We ran r2SCAN+D3(BJ) on C8H6Te2 (P2_1/c, no. 14) and found that its volume of the conventional unit cell is 429.5 Å³ and its number of formula units Z is 2.
We ran r2SCAN on zeta-Cu10Sn3 (P6_3/m, no. 176) and found that its cell volume is 360.6 Å³ and its number of formula units Z is 2.
We ran MACE-MPA-0 (machine-learned potential) on In5NP4 (R3m, no. 160) and found that its unit cell volume (hexagonal axes) is 732.0 Å³, its number of atoms in the cell is 30 and its volume per atom is 24.40 Å³.
We ran HSE06 on KRbHgTe (F-43m, no. 216) and found that its unit cell volume (16 atoms) is 624.9 Å³ and its volume per atom is 39.06 Å³.
We ran r2SCAN+rVV10 on InGeS3 (P-31m, no. 162) and found that its unit-cell volume is 224.9 Å³ and its number of formula units Z is 2.
When Pr4As3 (I-43d) is calculated with r2SCAN+rVV10, the volume of the unit cell is 745.1 Å³, the number of formula units Z is 4 and the volume per atom is 26.61 Å³.
When LaThNi4 (P4/nmm, no. 129) is calculated with PBEsol, the cell volume is 208.1 Å³, the number of atoms in the cell is 12 and the volume per atom is 17.34 Å³.
When Cd3STe2 (P3m1, no. 156) is calculated with r2SCAN, the volume of the conventional unit cell is 190.6 Å³ and the number of atoms in the cell is 6.
We ran r2SCAN on Li2Zn3Sn2S8 (P-4, no. 81) and found that its unit cell volume is 325.4 Å³, its number of formula units Z is 1 and its volume per atom is 21.69 Å³.
We ran OFR2 on AlB2-type magnesium diboride (P6/mmm, no. 191) and found that its conventional cell volume (Z = 1) is 28.62 Å³.
We ran PBEsol on zinc-blende cadmium sulphide (F-43m, no. 216) and found that its unit-cell volume (Z = 4) is 198.5 Å³ and its volume per atom is 24.81 Å³.
We ran LDA on ZrZn5 (Cmmm) and found that its cell volume (Z = 2) is 178.3 Å³.
We ran PBEsol on Sr3Ga2Cu2O5Se2 (I4/mmm, no. 139) and found that its unit-cell volume is 411.9 Å³ and its number of formula units Z is 2.
When BiPbP12 (P-1) is calculated with PBEsol, the cell volume (Z = 1) is 256.7 Å³ and the volume per atom is 18.33 Å³.
We ran HSE06 on LuAgO (P4/nmm, no. 129) and found that its conventional cell volume (Z = 2) is 107.2 Å³.
When Tl3NbS4 (I-43m, no. 217) is calculated with r2SCAN+rVV10, the unit cell volume is 445.6 Å³, the number of atoms in the cell is 16 and the volume per atom is 27.85 Å³.
We ran LAK on Heusler-type trimanganese silicide and found that its cell volume (16 atoms) is 222.2 Å³.
We ran PET-MAD-S 1.6 (machine-learned potential) on magnesium peroxide (Pnnm, no. 58) and found that its unit cell volume is 57.46 Å³ and its number of atoms in the cell is 6.
When CaCoF5 (Immm, no. 71) is calculated with SevenNet-0 (machine-learned potential), the cell volume V is 205.8 Å³ and the number of atoms in the cell is 14.
We ran PBEsol on Fe3Pt2PdNi6 (Pmm2, no. 25) and found that its unit cell volume (12 atoms) is 142.7 Å³.
When Ge3Mo4N3 (P6_3/mcm, no. 193) is calculated with r2SCAN, the unit cell volume is 525.6 Å³ and the number of atoms in the cell is 40.
When copper is calculated with revPBE, the unit-cell volume (4 atoms) is 49.27 Å³.
When PbMn2O3(CO3) (R3) is calculated with r2SCAN+rVV10, the unit cell volume (hexagonal axes) is 702.0 Å³ and the number of atoms in the cell is 60.
When Ni2CuBe2 (I4mm, no. 107) is calculated with r2SCAN, the cell volume (Z = 2) is 92.60 Å³.